Computed values

Formula, Functional, Remark, Result
Pnma CoB(001) on P-3m1 ZrSe2(0001), r2SCAN+rVV10, this method failed a lab check: work of separation, work of separation 0.94 J/m²
BeSe(110) deposited on BeSiN2(010), r2SCAN+rVV10, -, work of separation 0.92 J/m²; shortest distance across 1.67 Å; interface dipole 0.21 eV
Mo5Si3(101) deposited on Ta2N(10-10), r2SCAN+rVV10, -, work of separation 4.89 J/m²; shortest distance across 2.09 Å; contact potential -0.02 eV
F-43m TiCoSb(100) on I4mm Pb2ZrTiO6(110) [perovskite (100)], r2SCAN+rVV10, -, work of separation 1.95 J/m²; shortest distance across 1.90 Å; interface dipole 0.974 eV
"Cu(100) deposited on TeO2(101), coincidence cell 2", r2SCAN+rVV10, this method failed a lab check: work of separation, work of separation 0.982 J/m²
Zr3O(10-11) deposited on Zr3Te(100), r2SCAN+rVV10, -, work of separation 3.25 J/m²; shortest distance across 2.20 Å; contact potential -0.07 eV
ScNi2(111) deposited on SrNbO3(010), r2SCAN+rVV10, -, work of separation 2.86 J/m²; shortest distance across 2.00 Å; contact potential 1.67 eV
MgS(100) deposited on Ba2SnO4(001), r2SCAN+rVV10, -, work of separation 0.51 J/m²; shortest distance across 1.97 Å; interface dipole 1.67 eV
LaZn(100) deposited on FeNi3(100), r2SCAN+rVV10, -, work of separation 3.83 J/m²; shortest distance across 2.31 Å; contact potential -0.757 eV
R-3m Ca2PI(0001) on P63/m Si3N4(10-10), r2SCAN+rVV10, -, work of separation 0.335 J/m²; shortest distance across 2.85 Å; interface dipole -1.87 eV
TaS3(10-1) deposited on ZnO(10-10), r2SCAN+rVV10, this method failed a lab check: work of separation, work of separation 0.574 J/m²
"BaNb7O9(001) deposited on Cu(110), coincidence cell 3", r2SCAN+rVV10, -, work of separation 1.45 J/m²; shortest distance across 2.03 Å; contact potential -1.39 eV